Crystal, Space group, Theory, Result
Ti2Co2Sn, R-3m, r2SCAN meta-GGA, number of electrons in occupied 3d states per Ti atom 3.0; occupied Ti 3d band center relative to the Fermi level -2.21 eV; number of electrons in occupied 3d states per Co atom 7.9; occupied Co 3d band center relative to the Fermi level -2.65 eV; number of electrons in occupied 5s states per Sn atom 1.3; occupied Sn 5s band center relative to the Fermi level -9.10 eV
Al2V3TiC2, No. 156, r2SCAN meta-GGA, number of electrons in occupied 2p states per C atom 3.3; occupied C 2p band center relative to the Fermi level -4.35 eV
C8H6Br2O2, P21/c, r2SCAN+rVV10, number of electrons in occupied 4p states per Br atom 5.0; occupied Br 4p band center relative to the valence band maximum -1.44 eV
Ca6Ag3Si5, Cm, r2SCAN meta-GGA, number of electrons in occupied 4d states per Ag atom 9.8; occupied Ag 4d band center relative to the Fermi level -5.16 eV; number of electrons in occupied 3p states per Si atom 3.8; occupied Si 3p band center relative to the Fermi level -2.29 eV
Bi4RuBr2, No. 12, r2SCAN+rVV10, number of electrons in occupied 4p states per Br atom 5.4; occupied Br 4p band center relative to the valence band maximum -2.92 eV
Li2Mg2MnFeP4O16, No. 1, r2SCAN+U, number of electrons in occupied 3d states per Mn atom 4.9; occupied Mn 3d band center relative to the valence band maximum -3.33 eV; number of electrons in occupied 3d states per Fe atom 5.6; occupied Fe 3d band center relative to the valence band maximum -6.07 eV; number of electrons in occupied 3p states per P atom 1.0; occupied P 3p band center relative to the valence band maximum -5.29 eV
Ca2Cu4GeP3, P-4m2, r2SCAN meta-GGA, number of electrons in occupied 3d states per Cu atom 9.7; occupied Cu 3d band center relative to the Fermi level -3.46 eV; number of electrons in occupied 4s states per Ge atom 1.7; occupied Ge 4s band center relative to the Fermi level -8.35 eV; number of electrons in occupied 4p states per Ge atom 3.1; occupied Ge 4p band center relative to the Fermi level -3.78 eV
Er2PrCs3Te6, No. 12, r2SCAN+rVV10, number of electrons in occupied 5p states per Cs atom 6.0; occupied Cs 5p band center relative to the valence band maximum -8.71 eV; number of electrons in occupied 5d states per Pr atom 1.8; number of electrons in occupied 5d states per Er atom 1.8; number of electrons in occupied 5s states per Te atom 1.7; occupied Te 5s band center relative to the valence band maximum -10.16 eV
Ti2VO5, C2/c, r2SCAN+U, number of electrons in occupied 3d states per Ti atom 1.9; occupied Ti 3d band center relative to the valence band maximum -5.68 eV; number of electrons in occupied 3d states per V atom 3.4; occupied V 3d band center relative to the valence band maximum -1.36 eV; number of electrons in occupied 2p states per O atom 4.9; occupied O 2p band center relative to the valence band maximum -5.13 eV
MoCsH2Br8, No. 2, r2SCAN+U+rVV10, number of electrons in occupied 5p states per Cs atom 6.0; occupied Cs 5p band center relative to the valence band maximum -6.68 eV; number of electrons in occupied 4d states per Mo atom 4.6; number of electrons in occupied 1s states per H atom 0.6; occupied H 1s band center relative to the valence band maximum -5.00 eV; number of electrons in occupied 4p states per Br atom 5.3
Bi4InLa2, No. 115, r2SCAN+rVV10, number of electrons in occupied 6s states per Bi atom 1.7; occupied Bi 6s band center relative to the Fermi level -11.06 eV; number of electrons in occupied 6p states per Bi atom 3.3; occupied Bi 6p band center relative to the Fermi level -2.60 eV
Pt9RhNi2, No. 123, r2SCAN meta-GGA, number of electrons in occupied 3d states per Ni atom 8.7; occupied Ni 3d band center relative to the Fermi level -2.10 eV; number of electrons in occupied 4d states per Rh atom 8.2; occupied Rh 4d band center relative to the Fermi level -2.72 eV; number of electrons in occupied 5d states per Pt atom 8.9; occupied Pt 5d band center relative to the Fermi level -3.64 eV
SnPd2SrSb, No. 129, r2SCAN meta-GGA, number of electrons in occupied 5s states per Sb atom 1.6; occupied Sb 5s band center relative to the Fermi level -9.81 eV; number of electrons in occupied 5p states per Sb atom 3.8; occupied Sb 5p band center relative to the Fermi level -3.19 eV
GaSb4F13, I-4, r2SCAN meta-GGA, number of electrons in occupied 5p states per Sb atom 1.2; occupied Sb 5p band center relative to the valence band maximum -3.65 eV; number of electrons in occupied 2p states per F atom 5.6; occupied F 2p band center relative to the valence band maximum -3.32 eV
KLiBiF6, P-31c, r2SCAN meta-GGA, number of electrons in occupied 3p states per K atom 6.0; occupied K 3p band center relative to the valence band maximum -11.02 eV; number of electrons in occupied 6s states per Bi atom 1.5; occupied Bi 6s band center relative to the valence band maximum -8.19 eV; number of electrons in occupied 6p states per Bi atom 0.9; occupied Bi 6p band center relative to the valence band maximum -4.92 eV
Tl2TcCl4F2, C2/m, r2SCAN+rVV10, number of electrons in occupied 6s states per Tl atom 1.9; occupied Tl 6s band center relative to the valence band maximum -3.03 eV; number of electrons in occupied 6p states per Tl atom 0.5; occupied Tl 6p band center relative to the valence band maximum -3.10 eV; number of electrons in occupied 4d states per Tc atom 4.9; occupied Tc 4d band center relative to the valence band maximum -3.02 eV
Zr2IrAl3, R-3m, r2SCAN meta-GGA, number of electrons in occupied 4d states per Zr atom 3.1; occupied Zr 4d band center relative to the Fermi level -1.83 eV; number of electrons in occupied 5d states per Ir atom 8.1; occupied Ir 5d band center relative to the Fermi level -3.17 eV; number of electrons in occupied 3p states per Al atom 2.3; occupied Al 3p band center relative to the Fermi level -3.46 eV
SnSc3Se2, No. 71, r2SCAN meta-GGA, number of electrons in occupied 4p states per Se atom 4.8; occupied Se 4p band center relative to the Fermi level -4.91 eV
Li4TlBiO6, C2, r2SCAN meta-GGA, number of electrons in occupied 6p states per Bi atom 1.1; occupied Bi 6p band center relative to the valence band maximum -3.68 eV; number of electrons in occupied 2p states per O atom 5.1; occupied O 2p band center relative to the valence band maximum -1.70 eV
Au2BaGeTe2S2, No. 5, r2SCAN+rVV10, number of electrons in occupied 5p states per Ba atom 6.0; occupied Ba 5p band center relative to the valence band maximum -13.54 eV; number of electrons in occupied 5d states per Au atom 9.7; occupied Au 5d band center relative to the valence band maximum -3.54 eV; number of electrons in occupied 4s states per Ge atom 1.3; occupied Ge 4s band center relative to the valence band maximum -9.98 eV
PH4Br, No. 129, r2SCAN+rVV10, number of electrons in occupied 3p states per P atom 3.1; number of electrons in occupied 1s states per H atom 0.8; occupied H 1s band center relative to the valence band maximum -5.27 eV; number of electrons in occupied 4p states per Br atom 5.7; occupied Br 4p band center relative to the valence band maximum -0.53 eV
Ca3V2Cu2P4, P-3m1, r2SCAN meta-GGA, number of electrons in occupied 3d states per V atom 3.9; occupied V 3d band center relative to the Fermi level -1.83 eV; number of electrons in occupied 3d states per Cu atom 9.8; occupied Cu 3d band center relative to the Fermi level -3.57 eV; number of electrons in occupied 3p states per P atom 4.5; occupied P 3p band center relative to the Fermi level -3.44 eV
C10H24CuN4O14, P-1, r2SCAN+rVV10, number of electrons in occupied 2p states per C atom 2.3; occupied C 2p band center relative to the valence band maximum -6.44 eV; number of electrons in occupied 2p states per O atom 4.8; occupied O 2p band center relative to the valence band maximum -4.28 eV
HfCe3O7, No. 63, r2SCAN+U, number of electrons in occupied 5d states per Ce atom 1.2; occupied Ce 5d band center relative to the Fermi level -4.62 eV; number of electrons in occupied 4f states per Ce atom 1.1; occupied Ce 4f band center relative to the Fermi level -1.00 eV; number of electrons in occupied 5d states per Hf atom 1.7; occupied Hf 5d band center relative to the Fermi level -4.96 eV
C12H9Cl3N2Sn, P-1, r2SCAN+rVV10, number of electrons in occupied 2p states per N atom 3.1; occupied N 2p band center relative to the valence band maximum -4.81 eV; number of electrons in occupied 1s states per H atom 0.7; occupied H 1s band center relative to the valence band maximum -5.52 eV; number of electrons in occupied 5s states per Sn atom 1.1; occupied Sn 5s band center relative to the valence band maximum -8.34 eV
Co2La2O5, No. 62, r2SCAN+U, number of electrons in occupied 5d states per La atom 1.2; occupied La 5d band center relative to the valence band maximum -3.58 eV; number of electrons in occupied 4f states per La atom 0.2; occupied La 4f band center relative to the valence band maximum -2.52 eV; number of electrons in occupied 3d states per Co atom 7.2; occupied Co 3d band center relative to the valence band maximum -2.90 eV
Ir5CoSc2B2, No. 127, r2SCAN meta-GGA, number of electrons in occupied 2p states per B atom 2.6; occupied B 2p band center relative to the Fermi level -5.39 eV
Fe2Pd5Pt5, C2/m, r2SCAN meta-GGA, number of electrons in occupied 3d states per Fe atom 6.3; occupied Fe 3d band center relative to the Fermi level -4.00 eV; number of electrons in occupied 4d states per Pd atom 9.3; occupied Pd 4d band center relative to the Fermi level -2.95 eV; number of electrons in occupied 5d states per Pt atom 9.0; occupied Pt 5d band center relative to the Fermi level -3.29 eV
LaCrF7, P21/c, r2SCAN+U, number of electrons in occupied 5d states per La atom 0.8; occupied La 5d band center relative to the valence band maximum -3.29 eV; number of electrons in occupied 4f states per La atom 0.2; occupied La 4f band center relative to the valence band maximum -2.49 eV; number of electrons in occupied 3d states per Cr atom 3.6; occupied Cr 3d band center relative to the valence band maximum -3.28 eV
Pt2Pd6Mg, No. 136, r2SCAN meta-GGA, number of electrons in occupied 4d states per Pd atom 9.3; occupied Pd 4d band center relative to the Fermi level -2.66 eV; number of electrons in occupied 5d states per Pt atom 9.1; occupied Pt 5d band center relative to the Fermi level -2.89 eV
Mn2Ta4Si5, No. 72, r2SCAN meta-GGA, number of electrons in occupied 5d states per Ta atom 4.3; occupied Ta 5d band center relative to the Fermi level -3.05 eV; number of electrons in occupied 3d states per Mn atom 5.9; occupied Mn 3d band center relative to the Fermi level -2.57 eV; number of electrons in occupied 3p states per Si atom 2.9; occupied Si 3p band center relative to the Fermi level -4.40 eV
AlZr2ScC, No. 123, r2SCAN meta-GGA, number of electrons in occupied 2p states per C atom 3.4; occupied C 2p band center relative to the Fermi level -3.25 eV